- In4BaTe7 (space group No. 7): r²SCAN+rVV10 magnetic moment 0.00 μB/formula unit
- WNiCa2O6 (space group No. 14): r²SCAN+U net magnetisation 0.00 μB per formula unit
- chalcopyrite magnesium silicon arsenide: r²SCAN magnetic moment 0.00 μB per formula unit
- PbSnV2H2 (space group No. 25): PBEsol (remark: another spin order may be lower) magnetic moment 1.97 μB/formula unit
- CaF2-type platinum dialuminide: r²SCAN+rVV10 magnetic moment 0.00 μB/formula unit
- Cu7S4 (space group No. 215): r²SCAN magnetic moment 0.00 μB per formula unit
- Mg2Ti3O8 (space group P63mc): r²SCAN+U magnetic moment 0.00 μB per formula unit
- ZrMg2Ba12As8Se4 (space group No. 3): r²SCAN+rVV10 total magnetic moment 0.00 μB/formula unit